crystal; space group; theory; cell volume V [Å³]; number of atoms in the cell
BiCuSeO; P4/nmm; DFT-r2SCAN; 138.8; 8